Compound	Symmetry	Method	Result
Pb2Hg3SnS6	P3m1	M06-SX	volume per atom 23.5 Å³/atom
KBa15Fe8S32	Cm	r2SCAN+rVV10	shear modulus of elasticity 19 GPa; Young modulus 49 GPa
Co2PtNi3	P3m1	MACE-MPA-0 (machine-learned potential)	frequency of the lowest Γ-point optical mode (negative values denote imaginary frequencies) 57.87 cm^-1
Ca2Au6Si	Fm-3m	r²SCAN	unscreened Drude plasma frequency ħω_p 6.40 eV; position of the lowest plasmon resonance 10.81 eV; −ε′/ε″ (633 nm) 0.71; percentage of solar radiation absorbed by an opaque slab 25 %; light transmittance τv of a 10 nm layer 28 %; mean imaginary part of the interband dielectric function from 800 to 2500 nm 33